First-principles data

Sc2HfRh3Si3 in Amm2, no. 38
functional: r²SCAN
energy above hull: 29 meV/atom
cohesive energy: 6.10 eV/atom
states at Fermi level: 0.47 per eV per atom
unenhanced Sommerfeld coefficient: 9.99 mJ/(mol K²)
density: 7.79 g/cm³
formation energy with spin-orbit coupling: -1.126 eV/atom

Y4ScIn3 in R-3m, no. 166
functional: r²SCAN
energy above hull: 92 meV/atom
cohesive energy: 3.93 eV/atom
states at Fermi level: 0.73 per eV per atom
unenhanced Sommerfeld coefficient: 13.76 mJ/(mol K²)
density: 5.68 g/cm³

Ca3In8 in C2/m
functional: r²SCAN
energy above hull: 105 meV/atom
cohesive energy: 2.69 eV/atom
states at Fermi level: 0.44 per eV per atom
unenhanced Sommerfeld coefficient: 11.4 mJ/(mol K²)
density: 5.76 g/cm³

MnRh4Ga3 in R-3m, no. 166
functional: r²SCAN
energy above hull: 0.0 meV/atom
cohesive energy: 4.93 eV/atom
states at Fermi level: 0.17 per eV per atom
unenhanced Sommerfeld coefficient: 3.20 mJ/(mol K²)
density: 10.31 g/cm³

Sr3Rh3Zn in Cmcm, no. 63
functional: r²SCAN
energy above hull: 0.0 meV/atom
cohesive energy: 3.66 eV/atom
states at Fermi level: 0.44 per eV per atom
unenhanced Sommerfeld coefficient: 7.35 mJ/(mol K²)
density: 6.40 g/cm³

NbCrPt6 in P4/mmm, no. 123
functional: r²SCAN
energy above hull: 0.0 meV/atom
cohesive energy: 6.04 eV/atom
states at Fermi level: 0.64 per eV per atom
unenhanced Sommerfeld coefficient: 12.00 mJ/(mol K²)
density: 17.83 g/cm³
formation energy with spin-orbit coupling: -0.521 eV/atom

K2IrTa3O12 in R-3m
functional: r²SCAN
energy above hull: 85 meV/atom
cohesive energy: 6.03 eV/atom
states at Fermi level: 0.29 per eV per atom
unenhanced Sommerfeld coefficient: 12.4 mJ/(mol K²)
density: 5.98 g/cm³
formation energy with spin-orbit coupling: -2.322 eV/atom

TaRhGe in Pnma, no. 62
functional: r²SCAN
energy above hull: 27 meV/atom
cohesive energy: 6.35 eV/atom
states at Fermi level: 0.17 per eV per atom
unenhanced Sommerfeld coefficient: 1.20 mJ/(mol K²)
density: 12.95 g/cm³
formation energy with spin-orbit coupling: -0.587 eV/atom

EuNi2Si2 in I4/mmm
functional: r²SCAN
energy above hull: 0.0 meV/atom
cohesive energy: 4.85 eV/atom
states at Fermi level: 0.87 per eV per atom
unenhanced Sommerfeld coefficient: 10.20 mJ/(mol K²)
density: 6.95 g/cm³

La2MgCoSb in P4/mmm, no. 123
functional: r²SCAN+rVV10
energy above hull: 143 meV/atom
cohesive energy: 4.15 eV/atom
states at Fermi level: 0.42 per eV per atom
unenhanced Sommerfeld coefficient: 5.00 mJ/(mol K²)
density: 6.16 g/cm³
formation energy with spin-orbit coupling: -0.536 eV/atom

Sc2NiGeSi in C2/m, no. 12
functional: r²SCAN
energy above hull: 2 meV/atom
cohesive energy: 5.15 eV/atom
states at Fermi level: 0.44 per eV per atom
unenhanced Sommerfeld coefficient: 5.20 mJ/(mol K²)
density: 5.03 g/cm³

Ag2AuIn in I-4m2, no. 119
functional: r²SCAN
energy above hull: 28 meV/atom
cohesive energy: 3.01 eV/atom
states at Fermi level: 0.27 per eV per atom
unenhanced Sommerfeld coefficient: 2.56 mJ/(mol K²)
density: 11.94 g/cm³
formation energy with spin-orbit coupling: -0.121 eV/atom

LaPdAgZn in R3m
functional: r²SCAN
energy above hull: 63 meV/atom
cohesive energy: 3.60 eV/atom
states at Fermi level: 0.53 per eV per atom
unenhanced Sommerfeld coefficient: 4.96 mJ/(mol K²)
density: 8.04 g/cm³

Hf2NbPd9 in P4/mmm, no. 123
functional: r²SCAN
energy above hull: 67 meV/atom
cohesive energy: 5.34 eV/atom
states at Fermi level: 0.38 per eV per atom
unenhanced Sommerfeld coefficient: 10.9 mJ/(mol K²)
density: 12.43 g/cm³
formation energy with spin-orbit coupling: -0.667 eV/atom

Ca4AgInN2 in Amm2, no. 38
functional: r²SCAN
energy above hull: 31 meV/atom
cohesive energy: 3.65 eV/atom
states at Fermi level: 0.24 per eV per atom
unenhanced Sommerfeld coefficient: 4.56 mJ/(mol K²)
density: 4.00 g/cm³

Y6GeTe3S2 in C2/m
functional: r²SCAN+rVV10
energy above hull: 17 meV/atom
cohesive energy: 5.44 eV/atom
states at Fermi level: 0.38 per eV per atom
unenhanced Sommerfeld coefficient: 10.7 mJ/(mol K²)
density: 5.69 g/cm³
formation energy with spin-orbit coupling: -1.790 eV/atom

AgSn4Se8 in R-3m
functional: r²SCAN+rVV10
energy above hull: 2 meV/atom
cohesive energy: 3.39 eV/atom
states at Fermi level: 0.15 per eV per atom
unenhanced Sommerfeld coefficient: 4.7 mJ/(mol K²)
density: 5.98 g/cm³
formation energy with spin-orbit coupling: -0.409 eV/atom

YZrSb in P4/nmm, no. 129
functional: r²SCAN+rVV10
energy above hull: 0.0 meV/atom
cohesive energy: 5.35 eV/atom
states at Fermi level: 0.69 per eV per atom
unenhanced Sommerfeld coefficient: 4.89 mJ/(mol K²)
density: 6.61 g/cm³
formation energy with spin-orbit coupling: -0.972 eV/atom

Zr2Co12Si7 in P-6, no. 174
functional: r²SCAN
energy above hull: 9 meV/atom
cohesive energy: 5.29 eV/atom
states at Fermi level: 0.58 per eV per atom
unenhanced Sommerfeld coefficient: 28.6 mJ/(mol K²)
density: 7.20 g/cm³

Sr3Pd3Zn in C2/m, no. 12
functional: r²SCAN
energy above hull: 15 meV/atom
cohesive energy: 3.33 eV/atom
states at Fermi level: 0.35 per eV per atom
unenhanced Sommerfeld coefficient: 5.81 mJ/(mol K²)
density: 6.07 g/cm³

Pt2Bi3Te in P-3m1, no. 164
functional: r²SCAN+rVV10
energy above hull: 22 meV/atom
cohesive energy: 4.03 eV/atom
states at Fermi level: 0.43 per eV per atom
unenhanced Sommerfeld coefficient: 6.12 mJ/(mol K²)
density: 12 g/cm³
formation energy with spin-orbit coupling: -0.269 eV/atom

Cu2Au2Bi in P4/mbm
functional: r²SCAN
energy above hull: 126 meV/atom
cohesive energy: 3.30 eV/atom
states at Fermi level: 0.27 per eV per atom
unenhanced Sommerfeld coefficient: 3.20 mJ/(mol K²)
density: 13.92 g/cm³
formation energy with spin-orbit coupling: 0.107 eV/atom

Hf3AuC in Pm-3m, no. 221
functional: r²SCAN
energy above hull: 105 meV/atom
cohesive energy: 6.69 eV/atom
states at Fermi level: 0.34 per eV per atom
unenhanced Sommerfeld coefficient: 4.00 mJ/(mol K²)
density: 14.14 g/cm³
formation energy with spin-orbit coupling: -0.683 eV/atom

Mg3PtSn in C2/m
functional: r²SCAN
energy above hull: 81 meV/atom
cohesive energy: 3.28 eV/atom
states at Fermi level: 0.32 per eV per atom
unenhanced Sommerfeld coefficient: 3.75 mJ/(mol K²)
density: 6.18 g/cm³
formation energy with spin-orbit coupling: -0.450 eV/atom

LaCrAsO in P4/nmm, no. 129
functional: r²SCAN
energy above hull: 0.0 meV/atom
cohesive energy: 5.31 eV/atom
states at Fermi level: 0.51 per eV per atom
unenhanced Sommerfeld coefficient: 4.84 mJ/(mol K²)
density: 6.19 g/cm³

Ba2Pt6GeB in R-3m, no. 166
functional: r²SCAN
energy above hull: 23 meV/atom
cohesive energy: 5.54 eV/atom
states at Fermi level: 0.24 per eV per atom
unenhanced Sommerfeld coefficient: 5.6 mJ/(mol K²)
density: 13.09 g/cm³
formation energy with spin-orbit coupling: -0.672 eV/atom

BaAg8Al4 in I4/mmm, no. 139
functional: r²SCAN
energy above hull: 33 meV/atom
cohesive energy: 3.17 eV/atom
states at Fermi level: 0.33 per eV per atom
unenhanced Sommerfeld coefficient: 10.0 mJ/(mol K²)
density: 7.53 g/cm³

Sc2PtGe2 in C2/m, no. 12
functional: r²SCAN
energy above hull: 31 meV/atom
cohesive energy: 5.32 eV/atom
states at Fermi level: 0.64 per eV per atom
unenhanced Sommerfeld coefficient: 7.55 mJ/(mol K²)
density: 7.83 g/cm³
formation energy with spin-orbit coupling: -1.011 eV/atom

Ni5SbSe2 in I4/mmm, no. 139
functional: r²SCAN+rVV10
energy above hull: 0.0 meV/atom
cohesive energy: 4.35 eV/atom
states at Fermi level: 0.66 per eV per atom
unenhanced Sommerfeld coefficient: 12.48 mJ/(mol K²)
density: 7.81 g/cm³
formation energy with spin-orbit coupling: -0.252 eV/atom

Mg15Sn in P-6m2, no. 187
functional: r²SCAN
energy above hull: 29 meV/atom
cohesive energy: 1.83 eV/atom
states at Fermi level: 0.40 per eV per atom
unenhanced Sommerfeld coefficient: 15.2 mJ/(mol K²)
density: 2.22 g/cm³
formation energy with spin-orbit coupling: -0.020 eV/atom

Y3ScSn2 in Ibam, no. 72
functional: r²SCAN
energy above hull: 47 meV/atom
cohesive energy: 4.54 eV/atom
states at Fermi level: 0.62 per eV per atom
unenhanced Sommerfeld coefficient: 8.82 mJ/(mol K²)
density: 5.46 g/cm³
formation energy with spin-orbit coupling: -0.723 eV/atom

Li4Hg in I4/m, no. 87
functional: r²SCAN
energy above hull: 0.0 meV/atom
cohesive energy: 1.59 eV/atom
states at Fermi level: 0.37 per eV per atom
unenhanced Sommerfeld coefficient: 4.35 mJ/(mol K²)
density: 4.29 g/cm³
formation energy with spin-orbit coupling: -0.264 eV/atom